Simulation summary

Crystal; Space group; Functional; Result
rhombohedral ZnGa2SnO6; R3; PET-MAD-S 1.6 (machine-learned potential); cell volume V (hexagonal axes, Z = 3) 313.7 Å³
cubic perovskite CsPbI3; -; PBE; "cell volume V 261.6 Å³; number of atoms in the cell 5"
hexagonal Ba3NiIr2O9; P63/mmc; r2SCAN; "cell volume V 406.8 Å³; number of atoms in the cell 30"
hexagonal TaGa2; P6/mmm; LDA; "cell volume V 46.17 Å³; number of formula units Z 1"
monoclinic VIO5; P21; r²SCAN+rVV10; "cell volume V 184.0 Å³; number of formula units Z 2; volume per atom 13.14 Å³"
U4Hf5P10; C2/m; r2SCAN; "cell volume V 786.6 Å³; number of formula units Z 2"
Bi3Sb3Te4Se2; P3m1; PBE+D3(BJ); "cell volume V 368.6 Å³; number of formula units Z 1; volume per atom 30.72 Å³"
monoclinic Ta6WB7; C2/m; PBEsol; cell volume V (28 atoms) 327.2 Å³
tetragonal Ba2SbZnN; P4/mmm; r2SCAN; "cell volume V (Z = 1) 142.9 Å³; volume per atom 28.59 Å³"
orthorhombic MgRuSi2; Cmcm; r2SCAN; "cell volume V 232.3 Å³; number of atoms in the cell 16; volume per atom 14.52 Å³"
HgS; P42/mnm; r2SCAN; cell volume V (Z = 4) 219.9 Å³
tetragonal UPtGa5; P4/mmm; r2SCAN; "cell volume V (7 atoms) 126.4 Å³; volume per atom 18.05 Å³"
orthorhombic HfRhSi2; Pmn21; PET-OMat-S (machine-learned potential); "cell volume V 121.2 Å³; number of formula units Z 2"
tetragonal AgLiBeS2; I-4m2; PBEsol; cell volume V (10 atoms) 149.4 Å³
skutterudite CeRu4Sb12; -; HSE06+D3; "cell volume V 761.6 Å³; number of atoms in the cell 34"
monoclinic MnMoFe2As4; Pm; HSE06; "cell volume V 129.9 Å³; number of atoms in the cell 8; volume per atom 16.24 Å³"
monoclinic Na2LiCa6N3Se3; C2/m; r2SCAN; "cell volume V 596.6 Å³; number of atoms in the cell 30"
L12 Fe3Ga; Pm-3m; r2SCAN; "cell volume V 48.27 Å³; number of formula units Z 1"
rhombohedral ordered AlAs0.5Sb0.5; R3m; PBE; "cell volume V (hexagonal axes, 12 atoms) 321.9 Å³; volume per atom 26.83 Å³"
monoclinic Sr2ZnWO6; -; r2SCAN; "cell volume V 250.0 Å³; number of atoms in the cell 20; volume per atom 12.50 Å³"
hexagonal TaZr2NbN4; P-6m2; LDA; cell volume V (8 atoms) 86.72 Å³
rhombohedral Ga2Al3P2As3; R3m; revPBE; "cell volume V (hexagonal axes) 696.7 Å³; number of formula units Z 3"
Lu3ScTi2Co6; Cm; PBEsol; "cell volume V 357.3 Å³; number of atoms in the cell 24; volume per atom 14.89 Å³"
orthorhombic Sc6Cu4AlIn; Fmmm; r2SCAN; "cell volume V 881.7 Å³; number of formula units Z 4; volume per atom 18.37 Å³"
tetragonal MnPdAu2; I4/mmm; PBE; cell volume V (Z = 2) 131.2 Å³
tetragonal CeLuK2F8; P4/mmm; PBEsol; "cell volume V 371.3 Å³; number of formula units Z 2; volume per atom 15.47 Å³"
triclinic Cu2TlAlSe3S; P1; r²SCAN+SOC; cell volume V (8 atoms) 181.1 Å³
trigonal MnFe3SiTe2Cl2; P3m1; r2SCAN; cell volume V (Z = 1) 197.9 Å³
monoclinic Li7MgScHf6N12; C2; r2SCAN; "cell volume V 568.6 Å³; number of formula units Z 2"
hexagonal AgBa3N; P63/mmc; PET-OMAD-S (machine-learned potential); "cell volume V 337.2 Å³; number of formula units Z 2"
tetragonal LuCuAs2; P4/nmm; PBEsol; "cell volume V (8 atoms) 138.5 Å³; volume per atom 17.31 Å³"
orthorhombic Ta2Co3Ir3; Pmmm; r2SCAN; "cell volume V 108.9 Å³; number of atoms in the cell 8"